Computed values

Ni3Co3Fe2 (Pmc21) by EAM (force field) → cell volume 178.8 Å³, number of atoms in the cell 16
C6H4N2S3 (Cc) by r2SCAN+rVV10 → cell volume (60 atoms) 756.0 Å³, volume per atom 12.60 Å³
Li3Sb (Fm-3m) by SCAN → cell volume (Z = 4) 280.0 Å³
ScCuSO (R3m) by DFT-PBEsol → cell volume (hexagonal axes) 193.3 Å³, number of atoms in the cell 12
Nb5AlC2 (P-6m2) by DFT-PBEsol → cell volume 116.9 Å³, number of atoms in the cell 8, volume per atom 14.61 Å³
olivine-type Mg2SiSe4 by DFT (r2SCAN) → cell volume (28 atoms) 653.8 Å³
marcasite-type RuAs2 (Pnnm) by DFT (r2SCAN) → cell volume 101.2 Å³, number of atoms in the cell 6
Rh4Cr (I4/mmm) by MS-B86bl → cell volume (10 atoms) 132.1 Å³
Pb3GeI8 (R-3m) by r2SCAN+rVV10 → cell volume (hexagonal axes, Z = 3) 1457 Å³
B7N5P2 (I-4m2) by DFT (r2SCAN) → cell volume (28 atoms) 206.9 Å³
AlPd2Sr (Pmmn) by DFT (r2SCAN) → cell volume (Z = 2) 176.5 Å³
Ag2Na5Cl7 (R-3m) by r2SCAN+rVV10 → cell volume (hexagonal axes) 896.7 Å³, number of formula units Z 3
Ga2Al2PSb3 (P-4m2) by MACE-MPA-0 (machine-learned potential) → cell volume 219.3 Å³, number of formula units Z 1
Sc3PS2 (Immm) by DFT (r2SCAN) → cell volume 218.0 Å³, number of atoms in the cell 12, volume per atom 18.16 Å³
CuNi3O4 (I4/mmm) by DFT (r2SCAN) → cell volume 145.6 Å³, number of atoms in the cell 16, volume per atom 9.100 Å³
GaTlSeTe (R3m) by r2SCAN+D3(BJ) → cell volume (hexagonal axes, Z = 3) 363.0 Å³, volume per atom 30.25 Å³
PbLu2I2 (R-3m) by HSE06+D3(BJ) → cell volume (hexagonal axes) 485.5 Å³, number of atoms in the cell 15
As2Sb2SeTe5 (Pm) by PBE+D3(BJ) → cell volume 282.4 Å³, number of formula units Z 1
MgTe (Pmmn) by DFT (r2SCAN) → cell volume 432.8 Å³, number of atoms in the cell 12, volume per atom 36.07 Å³
double perovskite TaAlSr2O6 (Fm-3m) by DFT (LDA) → cell volume 457.0 Å³, number of formula units Z 4, volume per atom 11.43 Å³
Al4Ga2N5As (Cm) by DFT (r2SCAN) → cell volume 295.7 Å³, number of formula units Z 2
CuC6 (P6/mmm) by DFT (LDA) → cell volume (7 atoms) 58.48 Å³, volume per atom 8.354 Å³
rock-salt CsF by DFT (LDA) → cell volume 197.8 Å³, number of formula units Z 4
CrAs2O7 (P1) by DFT (r2SCAN) → cell volume (10 atoms) 118.8 Å³